With r2SCAN, we obtain for pyrite-type CdS2 (Pa-3) a rms displacement along one axis at 298 K (Cd) of 0.120 Å and a rms displacement along one axis at 298 K (S) of 0.100 Å. Calculations on a cubic yttrium dodecaboride (110) contact to rhombohedral alumina (01-12), fit 4 with r²SCAN+rVV10 with HSE06 band edges (remark: this method failed a lab check: a barrier's change between two metals on one substrate) yield an electron barrier of 2.97 eV and a hole barrier of 5.23 eV. With r²SCAN+U, we obtain for CoHfF6 (cobalt hafnium fluoride) (R-3) a net moment of 0.00 μB per atom. With DD-r²SCANH, we obtain for BaYO2Cl (P4mm) a calculated smallest direct gap of 6.311 eV. Calculations on NaCeTe2 (R-3m) with r²SCAN+rVV10 yield an energy of formation of -1.57 eV per atom. With r2SCAN, we obtain for CsBaMg2F7 (cesium barium magnesium fluoride) (P4/mmm) an energy above hull of 29 meV/atom, a cohesive energy of 4.88 eV/atom and a density of 4.28 g/cm³. Calculations on the Sr-Co-Pd-Ga compound Sr2CoPd3Ga4 (P-4m2) with PET-OMat-S (machine-learned potential) (remark: doubtful: it relaxed to a cell whose proportions differ from the given one's by over 8%) yield a bulk modulus of 74 GPa. With r2SCAN, we obtain for TaCuSi (tantalum copper silicide) (Imma) a reflectance (450 nm) of 50 %, a reflectance (550 nm) of 52 %, a reflectance (633 nm) of 52 % and a reflectance (650 nm) of 53 %.